Formula; Space group; experimental value; Functional; Remark; Formation energy from the elements [eV atom⁻¹]
Ta5Rh4Pt; #123; -; r²SCAN+D3(BJ)+SOC; doubtful: it includes the strain energy of another functional's geometry; -0.5
B3AsO6; R3; -; r2SCAN; -; -2.2
Ni3Pd; #44; -; PBEsol; -; 0.1
NbSeS; P-3m1; -; r²SCAN+rVV10; -; -1.1
CaSbO2I; #63; -; r2SCAN; -; -2.0
Pd2Ni3GeSi3; #38; -; LAK; doubtful: it includes the strain energy of another functional's geometry; -0.2
CaAu4P2; #65; -; PBEsol; -; -0.4
MgLa3Y2; #123; -; r2SCAN; doubtful: it relaxed to a cell whose proportions differ from the given one's by over 8%; 0.0
Fe3Ni7Pd2; #12; -; r2SCAN; -; 0.0
CdGa2Se2; #166; -; rev-vdW-DF2; -; -0.3
disodium oxalate; #14; formation enthalpy = -1318 kJ/mol, or -1.7075 eV/atom (298 K); r²SCAN+rVV10; -; -1.7
SrTl2P2; #194; -; r2SCAN; -; -0.5
Gd2Ni3Si5; #72; -; r2SCAN; -; -0.8
Ba2GeTe4; #11; -; PBEsol; -; -1.0
La2NiI; P63/mmc; -; PBEsol; -; -0.7
CdMgZn3S2Te3; Cm; -; SOGGA; -; -0.6
WPdB; Cmcm; -; r2SCAN; -; -0.2
C22H16Cl2CuN8O8; #2; -; r²SCAN+rVV10; -; 0.0
ordered Cd0.5Zn0.5Te0.5Se0.5; #9; -; r²SCAN+rVV10; -; -0.6
NbV2Si6; #21; -; SOGGA; doubtful: it includes the strain energy of another functional's geometry; -0.7
SrYAgTe3; #62; -; r²SCAN+rVV10; -; -1.4
Sr4RhTaO8; #65; -; r2SCAN; -; -2.8
Sr4InO5; #79; -; r2SCAN; -; -2.6
C5H6N4O4; #14; -; r²SCAN+rVV10; -; -0.1